DFT results

At the the study of a defect in HSE06 (with r2SCAN's lattice and size correction) level, Cl in an interstitial position (Cl_i) in scheelite VScO4 shows a defect's donor level by HSE06, below the conduction-band bottom of 1.76 eV, a defect's acceptor level by HSE06, above the valence-band top of 2.91 eV and a defect's deepest level by HSE06, from the nearer band edge of 1.76 eV.
According to HSE06+BSE, monoclinic TlCaSbBr2Cl4 (C2) ([001] axis strained uniaxially by +3%) has a binding energy of the lowest direct exciton of 0.733 eV, an energy of the lowest bright exciton of 3.134 eV and a refractive index at 589 nm with excitons of 2.324.
At the r2SCAN+rVV10 level, the (10-2) surface of LaAs2 (P21/c) (ending in As over LaAs, from the bulk band edges) shows a surface electron affinity of 4.18 eV.
According to r2SCAN+U+rVV10, Rb3HgMn2Br9 (P-3m1) has a hole mass (in the ab plane) of 1.6 m_e and a hole mass (along c) of 2.4 m_e.
At the rev-vdW-DF2 level, tetragonal CaSn2Zn3O6 (calcium tin zinc oxide) (P4mm) shows a density of states within about 0.4 eV of the Fermi level of 0.045 states/eV per atom.
At the r2SCAN+rVV10 with HSE06 band edges level, N on Te's site in MgZnTeSe (R3m) (in the growth that favours it most) shows a formation energy with Fermi level in mid gap of 1.67 eV.
At the r2SCAN level, orthorhombic Ca-Mg-In compound Ca3Mg4In4 (Immm) shows an electron phonon coupling lambda of 0.42, a three lowest branches share of lambda of 32 %, a superconducting temperature of 0.23 K, a superconducting temperature anisotropic of 0.29 K, a superconducting temperature by McMillan's formula of 0.28 K and a superconducting temperature by Allen and Dynes formula of 0.29 K.
According to r2SCAN+rVV10, rhombohedral Co-Ni-Al compound CoNi2Al2 (R-3m) has a net magnetic moment of 0.22 μB per atom.